First-principles data

Within r²SCAN+U, scaled to measurement, trigonal CaMgZnN2 (P3m1, no. 156) (remark: relaxed in a mixed state, so perhaps too high) is found to have a r2SCAN+U-derived photon energy of Mn(II) emission of 2.04 eV.